Co$_2$PdTe$_6$ (P$\bar{3}$1m) | r²SCAN+rVV10 | resistivity–mean free path product along the worst axis 25.8 ×10⁻¹⁶ Ω m²